Computed values

| Compound | Space group | System | Functional | Remark | Result |
|---|---|---|---|---|---|
| distorted perovskite SrHfS3 | - | Hf_i, at the chemical potential limit most favorable to the defect | r2SCAN with HSE06 band edges | further charges may be stable | formation energy (charge +4, Fermi level at VBM) -5.11 eV; formation energy (charge +3, Fermi level at VBM) -3.34 eV; formation energy (charge +2, Fermi level at VBM) -1.22 eV; formation energy (charge +1, Fermi level at VBM) 1.04 eV |
| MgZn2Te3 | Cc, no. 9 | Tm_Zn, 4a site, fractional coordinates 0.0, 0.25, 0.5, growth limit where the defect forms most readily | r2SCAN+rVV10 with HSE06 band edges | - | formation energy (charge +1, Fermi level at VBM) 0.15 eV; formation energy (charge 0, Fermi level at VBM) 2.51 eV; formation energy (charge -1, Fermi level at VBM) 4.15 eV; formation energy (charge -2, Fermi level at VBM) 7.07 eV; formation energy (charge -3, Fermi level at VBM) 9.43 eV |
| BaP10 | Cmc21, no. 36 | H_i, at the chemical potential limit most favorable to the defect | r2SCAN with HSE06 band edges | - | formation energy (charge +1, Fermi level at VBM) -0.20 eV; formation energy (charge -1, Fermi level at VBM) 3.02 eV |
| K2CdO2 | Pbcn, no. 60 | Ho_Cd, at the chemical potential limit most favorable to the defect | r2SCAN with HSE06 band edges | - | formation energy (charge +1, Fermi level at VBM) -0.99 eV; formation energy (charge 0, Fermi level at VBM) 1.68 eV |
| BeAs2 | C2/c, no. 15 | H_i, at the chemical potential limit most favorable to the defect | r2SCAN with HSE06 band edges | further charges may be stable | formation energy (charge +1, Fermi level at VBM) 1.63 eV; formation energy (charge 0, Fermi level at VBM) 2.33 eV; formation energy (charge -1, Fermi level at VBM) 2.96 eV |
| TaI2Cl2 | Immm, no. 71 | O_Cl, chemical potential limit: equilibrium with host decomposition phases | r2SCAN+rVV10 with HSE06 band edges | - | formation energy (charge +1, Fermi level at VBM) 1.34 eV; formation energy (charge 0, Fermi level at VBM) 1.87 eV; formation energy (charge -1, Fermi level at VBM) 3.05 eV |
| Sn5W8O22 | P63/m, no. 176 | N_O, 12i, frac. coords. 0.13 0.72 0.0, growth conditions minimizing the defect's E_form | r2SCAN with HSE06 band edges | further charges may be stable | formation energy (charge -1, Fermi level at VBM) 2.54 eV |
| CaAl2Te4 | P4/nbm, no. 125 | Ca_Al, Wyckoff 2d, x = 0.75, y = 0.25, z = 0.5, most favourable chemical potentials for this defect | r2SCAN+rVV10 with HSE06 band edges | further charges may be stable | formation energy (charge 0, Fermi level at VBM) 1.91 eV; formation energy (charge -1, Fermi level at VBM) 2.18 eV |